r2SCAN gives ZrIrAl (space group Amm2) a N(E_F) of 0.62 per eV per atom.